{"compound": "VMo4N4", "space_group": "No. 87", "method": "DFT-HSE06", "calculated energy gap [eV]": 0.00}
{"compound": "Ba3Sb2O8", "space_group": "No. 166", "method": "DFT-r2SCAN", "calculated energy gap [eV]": 3.63}